DFT results

| compound | space group | functional | result |
|---|---|---|---|
| Y2FeCo2 | Immm | r2SCAN + spin-orbit coupling | orbital moment of Co for c-axis magnetisation 0.067 Bohr magnetons; Co orbital moment for magnetization along the b axis 0.061 Bohr magnetons |
| orthorhombic MnBaO2Cl | Cmcm, no. 63 | r2SCAN + spin-orbit coupling | Mn orbital moment for magnetization along the b axis -0.017 Bohr magnetons |
| tetragonal Ni2VNb | P4/mmm, no. 123 | r2SCAN + spin-orbit coupling | orbital moment of V for c-axis magnetisation -0.012 Bohr magnetons; orbital moment per V atom (M ∥ a) -0.003 Bohr magnetons |
| K4CuV5O15Cl | P4 | r2SCAN + spin-orbit coupling | orbital moment of Cu for c-axis magnetisation 0.087 Bohr magnetons; orbital moment per Cu atom (M ∥ a) 0.032 Bohr magnetons |